DFT results

According to PET-OMAD-S (machine-learned potential), Ag₆Au₃In₂ in C2/m has a cell volume of 383.6 Å³ and a number of formula units Z of 2.
According to r2SCAN+U, CoCsF₃ in C2/m has a cell volume of 499.8 Å³ and a number of atoms in the cell of 30.
According to PBEsol, A-type Lu₂O₃ in P-3m1 has a cell volume of 62.87 Å³, a number of formula units Z of 1 and a volume per atom of 12.57 Å³.
According to r2SCAN, Fe₃GaLi₄O₈ in R-3m has a cell volume (hexagonal axes, Z = 3) of 432.5 Å³.
At the r2SCAN+rVV10 level, Cl₄InK in Pnna shows a cell volume (Z = 4) of 709.4 Å³.
According to PBE, zircon-type HfO₄Si has a cell volume (24 atoms) of 265.6 Å³.
At the MACE-MPA-0 (machine-learned potential) level, ZnHg3S4 in R3m shows a cell volume (hexagonal axes) of 607.9 Å³ and a number of formula units Z of 3.
At the PBEsol level, Zr2ZnIn in Pmmm shows a cell volume (4 atoms) of 77.78 Å³.
At the r2SCAN+rVV10 level, Hf₂N in Pnnm shows a cell volume of 91.20 Å³, a number of formula units Z of 2 and a volume per atom of 15.20 Å³.
At the LDA level, NbPt in Amm2 shows a cell volume (Z = 6) of 190.3 Å³.
According to HSE06, La4AsS7 in P-4m2 has a cell volume (Z = 1) of 272.2 Å³ and a volume per atom of 22.68 Å³.
At the SevenNet-0+D3(BJ) (machine-learned potential) level, KRbSiZn in Amm2 shows a cell volume of 495.0 Å³, a number of atoms in the cell of 16 and a volume per atom of 30.94 Å³.
At the r2SCAN level, K₄O₄Rb₃ in Amm2 shows a cell volume (Z = 2) of 508.0 Å³.
According to r2SCAN+rVV10, Se₆ThZr₃ in C2/m has a cell volume of 503.8 Å³ and a number of formula units Z of 2.
According to HSE06, CsRbIn2O2 in Cm has a cell volume of 324.4 Å³ and a number of formula units Z of 2.
According to mBEEF, rutile IrO₂ has a cell volume of 63.29 Å³ and a number of atoms in the cell of 6.
At the EAM (force field) level, FePt in R-3m shows a cell volume (hexagonal axes, 6 atoms) of 75.82 Å³.
According to r2SCAN, GeSb2O6 in P312 has a cell volume of 111.1 Å³ and a number of formula units Z of 1.
According to PBE+U, CoCrO₄V in Imma has a cell volume (Z = 4) of 308.6 Å³.
According to B1WC, GeHg₂P₄Sn in I-4 has a cell volume of 371.9 Å³ and a number of atoms in the cell of 16.
At the PET-OMat-S (machine-learned potential) level, Hf in Cmcm shows a cell volume of 89.63 Å³, a number of atoms in the cell of 4 and a volume per atom of 22.41 Å³.
At the r2SCAN level, tetragonal C₂Sr in I4/mmm shows a cell volume (Z = 2) of 114.5 Å³.
According to PET-OMat-S (machine-learned potential), AlCoMoRu in Pmmm has a cell volume of 54.57 Å³, a number of formula units Z of 1 and a volume per atom of 13.64 Å³.
At the r2SCAN+U level, rhombohedral BiFeO3 in R3c shows a cell volume (hexagonal axes) of 375.9 Å³ and a number of atoms in the cell of 30.